compound, space group, case, method, remark, highest Γ-point phonon frequency [cm^-1]
monoclinic LaKSiS4, P2_1, -, r²SCAN, without LO-TO splitting, 559
GaAl2P2As, I-4m2, -, SCAN, without LO-TO splitting, 450
NaPbP, R3m, -, r²SCAN, without LO-TO splitting, 279
Mg3NF3, Pm-3m, "+2.4% biaxial strain in the (111) plane, other dimensions held", PET-OMAD-S (machine-learned potential), without LO-TO splitting, 559
orthorhombic LaRb5O4, Pmmn, -, r²SCAN, without LO-TO splitting, 498
monoclinic Ti2Nd2O7, P2_1, -, PBEsol, without LO-TO splitting, 801
cubic VInBa2O6, Fm-3m, -, PBEsol, without LO-TO splitting, 761
hexagonal La2O2S, P-3m1, at 16 GPa, PET-OMAD-S (machine-learned potential), without LO-TO splitting, 398
tetragonal ordered Ga0.5Al0.5N, P4/nmm, -, PBEsol, without LO-TO splitting, 714
ScBi3O6, R3, -, MACE-MPA-0+D3(BJ) (machine-learned potential), without LO-TO splitting, 552
hexagonal InSc2, P6_3/mmc, -, r²SCAN, without LO-TO splitting, 233
AlInN2, Cm, +0.75% biaxial strain in the (001) plane, PBEsol, without LO-TO splitting, 692
trigonal ordered Ge0.125Si0.875, P3m1, -, PET-OMAD-S (machine-learned potential), without LO-TO splitting, 493
orthorhombic CaTlBr3, Cmcm, -, r²SCAN, without LO-TO splitting, 212
ZrSnF6, Fm-3m, -, r²SCAN, without LO-TO splitting, 605
MgZnO2, R3m, +0.75% biaxial strain in the (0001) plane, PET-MAD-S 1.6 (machine-learned potential), without LO-TO splitting, 556